Computed values

When In7Ni5Ca in Imm2 is calculated with DFT-r2SCAN, the reflectance at 450 nm is 52 %, the reflectance at 550 nm is 51 %, the reflectance at 633 nm is 50 % and the reflectance at 650 nm is 51 %. We ran DFT-r2SCAN on CuAl2-type NiTa2 and found that its magnitude of the Ni quadrupole coupling constant is 12.1 MHz and its highest pure quadrupole resonance frequency of nickel is 6.04 MHz. When Fe7Ge in P4/mmm (double counting: fixed, bands: r2scan, kelvin: 600) is calculated with r2SCAN+DMFT at 600 K with a fixed double counting, the minimum of the magnetic-ion character at the VBM and at the CBM (DMFT, 0 if gapless or if the gap is set by a wide band) is 0.00 % and the site-averaged persistent magnetic moment μ_Fe in DMFT is 1.63 μB. We ran r2SCAN+U on IrNiLiF6 in P4_2nm and found that its average volume of lithium atoms by Bader partitioning is 2.9 Å³, its average volume of nickel atoms by Bader partitioning is 8.8 Å³, its average volume of iridium atoms by Bader partitioning is 13.9 Å³ and its average volume of fluorine atoms by Bader partitioning is 12.5 Å³. When Ga2Al2As3Bi in Cmm2 is calculated with DFT-PBEsol, the bulk modulus B is 61 GPa. We ran HSE06 + spin-orbit coupling on electrons in CaPdF6 in R-3 (remark: The electrons are so heavy that they may hop rather than move in bands, which the calculation assumes) and found that its Seebeck coefficient at 900 K and a carrier concentration of 1e+18 cm⁻³ is -885 μV/K, its Seebeck coefficient at 900 K and a carrier concentration of 1e+19 cm⁻³ is -687 μV/K, its Seebeck coefficient at 900 K and a carrier concentration of 1e+20 cm⁻³ is -488 μV/K and its Seebeck coefficient at 900 K and a carrier concentration of 1e+21 cm⁻³ is -288 μV/K. When an excess electron self-trapped as a small polaron in NbTaCu6Se8 in F-43m is calculated with DFT-r2SCAN (remark: no self-trapped carrier was found), the energy gain upon self-trapping is 0.00 eV. We ran DFT-r2SCAN on Hf3O3N2 in Cm and found that its average QTAIM charge of Hf is 2.58 e, its average QTAIM charge of O is -1.39 e and its average QTAIM charge of N is -1.78 e. When Mg2C3 (magnesium sesquicarbide) in C2/m is calculated with DFT-r2SCAN, the vibrational free energy F_vib at T = 50 K is 93 meV per atom, the vibrational free energy F_vib at T = 100 K is 93 meV per atom, the vibrational free energy F_vib at T = 200 K is 87 meV per atom, the vibrational free energy F_vib at T = 298 K is 75 meV per atom, the vibrational free energy F_vib at T = 600 K is 5 meV per atom and the vibrational free energy F_vib at T = 1000 K is -139 meV per atom. When SnCuTb3S7 in P6_3 is calculated with DFT-r2SCAN, the bulk modulus B is 65 GPa. We ran r2SCAN+rVV10 shifted to the HSE06 gap on C8H15NO6 in P1 and found that its refractive index n at 39° from [100] (λ = 589 nm) is 1.54, its refractive index at 589 nm at 44° to the c axis is 1.56 and its real part of the refractive index at 589 nm with the electric field 29° off the b axis is 1.64. We ran r2SCAN+rVV10 on H-phase Ti2AlN(0001) deposited on C49 ZrSi2(010) and found that its work of interfacial separation is 5.38 J m⁻², its minimum interfacial distance is 2.56 Å and its contact potential difference is -0.52 eV. When the (001) surface of CmAs in Fm-3m (8.7 Å film) is calculated with HISS, the electronic density of states near the Fermi level (within about 0.2 eV) is 0.061 states/eV per atom, the electron spin polarization in an energy window around E_F is 95.92 % and the largest single-site spin moment (m_max) is 6.839 μB. When C7H6N2O3S2 in C2/c is calculated with r2SCAN+rVV10, the average QTAIM charge of C is 0.18 e, the average QTAIM charge of H is 0.32 e, the average QTAIM charge of O is -1.41 e, the average QTAIM charge of N is -1.35 e and the average QTAIM charge of S is 1.88 e. When Cu2LaGeSi in I4mm is calculated with DFT-r2SCAN (remark: metallic, and in good metals electrons carry most of the heat), the electronic contribution to the thermal conductivity at 300 K (Wiedemann–Franz law) is 51 W m-1 K-1, the ratio of bulk to shear moduli (K/G) is 1.64, the longitudinal wave velocity is 5.30 km/s, the transverse sound velocity is 3.07 km/s, the mean acoustic wave velocity is 3.41 km/s, the characteristic Debye temperature Θ is 391 K and the κ_min is 0.94 W m-1 K-1. We ran HISS on a (11-20)-cut slab of PtCo3Rh (around 8 angstroms thick, outermost rhodium swapped out for copper) and found that its electronic density of states near the Fermi level (within about 0.2 eV) is 0.153 states/eV per atom, its electron spin polarization in an energy window around E_F is 60.41 % and its largest single-site spin moment (m_max) is 2.318 μB. When Ba3Se2S in Immm is calculated with r2SCAN+rVV10, the average electron effective mass is 0.43 mₑ. We ran DFT-r2SCAN on Pt7ScP2 in I4/mmm and found that its C11 is 300 GPa, its C12 is 205 GPa, its C13 is 179 GPa, its C33 is 267 GPa, its C44 is 58.7 GPa and its C66 is 120 GPa. We ran DFT-r2SCAN on ZnCu11Y in C2/m and found that its interband ε_2 at 0.5 eV is 128, its interband ε_2 at 0.75 eV is 81, its interband ε_2 at 1 eV is 41, its interband ε_2 at 1.25 eV is 28, its interband ε_2 at 1.5 eV is 17 and its interband ε_2 at 2 eV is 11. When C6H6ClN3 in P2_1/c is calculated with r2SCAN + spin-orbit coupling, the r2SCAN gap with SOC is 3.06 eV. We ran DFT-r2SCAN on ZnTi2N in Cmcm and found that its real part of the dielectric function at 633 nm is 2.5 and its imaginary part of the dielectric constant at a wavelength of 633 nm is 20. We ran DFT-r2SCAN on a neutral missing Cd atom in InCd2Mg5TlSe8 in P2/m and found that its net moment change per monovacancy (ΔM_vac) is 0.00 μB. When MgZnSe2 in P-4m2 is calculated with r2SCAN+rVV10, the square root of the per-axis mean-square displacement (MSD) of Mg at 298 K is 0.120 Å, the square root of the per-axis mean-square displacement (MSD) of Zn at 298 K is 0.121 Å and the square root of the per-axis mean-square displacement (MSD) of Se at 298 K is 0.108 Å. When a substitutional Cl impurity at the O site in zircon-type scandium orthophosphate in I4_1/amd (at the defect's most favorable μ limit) is calculated with r2SCAN with HSE06 band edges, the formation energy for E_F in the middle of the band gap is 2.88 eV.